Computed values

## zirconium disilicide (Pnma, #62)
DFT-r2SCAN results
ε_1 at 633 nm: 6.5
imaginary permittivity ε″ at 633 nm: 24